Computed values

| formula | symmetry | functional | result |
|---|---|---|---|
| Cs2RbAlAs2 | Ibam | r²SCAN+rVV10 | average Bader volume of Cs 41.9 Å³; average Bader volume of Rb 27.2 Å³; average Bader volume of Al 8.6 Å³; average Bader volume of As 45.5 Å³ |
| MoGa5 | R-3c | r²SCAN | average Bader volume of Mo 17.2 Å³; average Bader volume of Ga 15.5 Å³ |
| C17H14N4S | P21 | r²SCAN+rVV10 | average Bader volume of C 10.5 Å³; average Bader volume of H 6.0 Å³; average Bader volume of N 14.1 Å³; average Bader volume of S 32.9 Å³ |
| LiCrZrS4 | Imma | r²SCAN | average Bader volume of Li 3.6 Å³; average Bader volume of Cr 9.9 Å³; average Bader volume of Zr 12.3 Å³; average Bader volume of S 28.2 Å³ |
| Na2USe3 | C2/m | r²SCAN+rVV10 | average Bader volume of Na 9.6 Å³; average Bader volume of U 20.7 Å³; average Bader volume of Se 38.1 Å³ |
| Sc5Bi2As2 | Cmce | r²SCAN | average Bader volume of Sc 12.6 Å³; average Bader volume of Bi 41.3 Å³; average Bader volume of As 29.7 Å³ |
| Hf3TiRh2 | P4/mmm | r²SCAN | average Bader volume of Hf 16.4 Å³; average Bader volume of Ti 14.9 Å³; average Bader volume of Rh 22.0 Å³ |
| C12H5Cl2N5O7 | P-1 | r²SCAN+rVV10 | average Bader volume of C 9.4 Å³; average Bader volume of H 5.1 Å³; average Bader volume of O 15.5 Å³; average Bader volume of N 8.0 Å³; average Bader volume of Cl 27.9 Å³ |